First-principles data

r2SCAN+rVV10 predicts that Tl2TbTmS4 [P2/m, monoclinic] has a volume of the conventional unit cell (8 atoms) of 203.2 Å³.
DFT (r2SCAN) gives TaCo [P4/mmm] (remark: not the ground state) a unit cell volume (Z = 1) of 29.00 Å³.
TM predicts that BaRu2Sb2 [I4/mmm] has a conventional cell volume (Z = 2) of 234.1 Å³.
DFT-PBEsol predicts that RhInO4 [P21/c, monoclinic] has a unit cell volume of 138.3 Å³ and a number of formula units Z of 2.
DFT-PBE predicts that GeSiO4 [Cmmm] has a unit cell volume (12 atoms) of 107.2 Å³.
PET-OMat-S (machine-learned potential) predicts that Al2C [P-3m1, trigonal] has a unit cell volume (Z = 1) of 36.95 Å³ and a volume per atom of 12.32 Å³.
DFT (r2SCAN) predicts that K2Ba2GaGe2 [Pm] has a unit cell volume (70 atoms) of 2996 Å³.
DFT (r2SCAN) predicts that PtAu [R-3m, rhombohedral] has a unit cell volume (hexagonal axes) of 97.83 Å³ and a number of formula units Z of 3.
rigid-ion Morse (force field) predicts that Sn2GeSiO8 [C2/m, monoclinic] has a cell volume V of 248.7 Å³ and a number of formula units Z of 2.
DFT (r2SCAN) gives Sn2Si11C [Imm2, orthorhombic] a cell volume V (28 atoms) of 567.1 Å³.
DFT-PBEsol predicts that ScGe3 [P63/mmc, hexagonal] has a cell volume of 143.5 Å³ and a number of formula units Z of 2.
DFT-PBE gives Hf3ZrO8 [I-42m, tetragonal] a conventional cell volume of 271.3 Å³ and a number of formula units Z of 2.